Calculated properties

With AM05+U, we obtain for CuCrO<sub>2</sub> [Cmcm, orthorhombic] a net magnetic moment per formula unit of 0.00 μB. With hybrid DFT (HSE06), we obtain for KIn<sub>4</sub>Cl<sub>5</sub> [Immm, orthorhombic] a net magnetic moment per formula unit of 0.00 μB. With r2SCAN+U, we obtain for Mn<sub>3</sub>O<sub>2</sub>F<sub>2</sub> [I4<sub>1</sub>md, tetragonal] a net moment of 0.00 μB per formula unit. Calculations on MgIn2S4 [P4122] with DFT (r2SCAN) yield a magnetic moment of 0.00 μB/formula unit.